{"formula": "In4Al2P3As3", "sg": "P3m1", "xc": "GGA-PBEsol", "unit cell volume [Å³]": 299.2, "number of atoms in the cell": 12}
{"formula": "Sc2C", "sg": "R-3m", "xc": "MS-B86bl", "unit cell volume (hexagonal axes) [Å³]": 162.6, "number of formula units Z": 3}
{"formula": "cubic Mg2Si", "xc": "PET-OMAD-S (machine-learned potential)", "unit cell volume [Å³]": 252.7, "number of atoms in the cell": 12, "volume per atom [Å³]": 21.06}
{"formula": "ScAsTe", "sg": "Pnma", "xc": "r²SCAN+rVV10", "unit cell volume (Z = 4) [Å³]": 266.4}
{"formula": "Ag3Au3Pb2", "sg": "R3m", "xc": "PET-OMat-S (machine-learned potential)", "unit cell volume (hexagonal axes, 24 atoms) [Å³]": 498.6, "volume per atom [Å³]": 20.77}
{"formula": "Co2NiPd", "sg": "Pmm2", "xc": "GGA-PBEsol", "unit cell volume (4 atoms) [Å³]": 46.30}
{"formula": "Pt6Te5S", "sg": "R32", "xc": "SevenNet-0 (machine-learned potential)", "unit cell volume (hexagonal axes, Z = 3) [Å³]": 782.5}
{"formula": "Ga", "sg": "R-3m", "xc": "HSE", "unit cell volume (hexagonal axes, 36 atoms) [Å³]": 799.3}
{"formula": "CaMgVI6", "sg": "P312", "xc": "r²SCAN+D3(BJ)-ATM", "unit cell volume [Å³]": 325.1, "number of formula units Z": 1}
{"formula": "PdIr7Si4", "sg": "I-42m", "xc": "GGA-PBEsol", "unit cell volume (24 atoms) [Å³]": 351.3}
{"formula": "ThFe2Ge2", "sg": "I4/mmm", "xc": "r²SCAN", "unit cell volume [Å³]": 176.4, "number of atoms in the cell": 10}
{"formula": "AlGaTe5", "sg": "I-4", "xc": "PBEsol+D3(BJ)", "unit cell volume (14 atoms) [Å³]": 393.7}
{"formula": "Au3Sn2Ge2", "sg": "C2/m", "xc": "GGA-PBEsol", "remark": "doubtful: it relaxed to a cell whose proportions differ from the given one's by over 8%", "unit cell volume (Z = 2) [Å³]": 294.9}
{"formula": "FeAl", "sg": "Pm-3m", "xc": "EAM (force field)", "unit cell volume (2 atoms) [Å³]": 26.91, "volume per atom [Å³]": 13.45}
{"formula": "Hg3SeTe2", "sg": "I-4m2", "xc": "BEEF-vdW", "unit cell volume (12 atoms) [Å³]": 433.9}
{"formula": "BaMg5Ag2", "sg": "Immm", "xc": "r²SCAN", "unit cell volume [Å³]": 411.2, "number of atoms in the cell": 16, "volume per atom [Å³]": 25.70}
{"formula": "type-I clathrate Ba4Cu3Ge20", "xc": "vdW-DF2", "unit cell volume (54 atoms) [Å³]": 1407}
{"formula": "Ba2BiOsO6", "sg": "R-3", "xc": "r²SCAN", "unit cell volume (hexagonal axes) [Å³]": 461.7, "number of formula units Z": 3}
{"formula": "BaUSb3", "sg": "I4/mmm", "xc": "GGA-PBE", "unit cell volume (Z = 4) [Å³]": 698.2}
{"formula": "Y6SiGe5", "sg": "C2", "xc": "r²SCAN", "unit cell volume [Å³]": 540.7, "number of atoms in the cell": 24}
{"formula": "CaB2C14", "sg": "Cmm2", "xc": "r²SCAN", "unit cell volume (Z = 2) [Å³]": 383.2}
{"formula": "GaYP2", "sg": "P3m1", "xc": "DFT-LDA", "unit cell volume [Å³]": 98.74, "number of formula units Z": 1, "volume per atom [Å³]": 24.68}
{"formula": "CaRhSi", "sg": "P4/nmm", "xc": "SG4", "unit cell volume [Å³]": 115.3, "number of formula units Z": 2, "volume per atom [Å³]": 19.21}
{"formula": "RuCu", "sg": "P-6m2", "xc": "GGA-PBEsol", "unit cell volume [Å³]": 25.30, "number of formula units Z": 1, "volume per atom [Å³]": 12.65}